First-principles data

orthorhombic Rb7V2F11 in Cmmm by r²SCAN+U => calculated least direct gap 1.90 eV
CuMg2TaO5 in P31m by r2SCAN => calculated least direct gap 2.56 eV
monoclinic HgAuSF in C2/c by HSE06 => calculated least direct gap 1.68 eV
4H-CdBr2 by HSE06 => calculated least direct gap 4.06 eV; vs experiment: CdBr2 (R-3m): band gap = 4.5 eV